PET-OMat-S (machine-learned potential) gives YScAl3N5 [Cm, No. 8] a cell volume of 209.3 Å³, a number of formula units Z of 2 and a volume per atom of 10.46 Å³.

PBE predicts that low cristobalite (silica) has a volume of the conventional unit cell (Z = 4) of 183.4 Å³.

r2SCAN gives cesium silver antimony bromide double perovskite a volume of the conventional unit cell of 1419 Å³ and a number of atoms in the cell of 40.

r2SCAN predicts that Gd3Ta2N6 [I4/mmm, No. 139] has a volume of the conventional unit cell of 308.0 Å³ and a number of formula units Z of 2.

HSE06 gives Cu2In [Fd-3m, No. 227] a unit-cell volume (24 atoms) of 362.7 Å³.

r2SCAN+rVV10 predicts that Y12Sn4SiS28 [P1] has a conventional cell volume of 987.8 Å³ and a number of formula units Z of 1.

r2SCAN gives RuSiAsP [Pnma, No. 62] a volume of the conventional unit cell of 260.2 Å³ and a number of formula units Z of 4.

r2SCAN+rVV10 gives BiS2 [C2/m] a unit cell volume (Z = 8) of 576.7 Å³.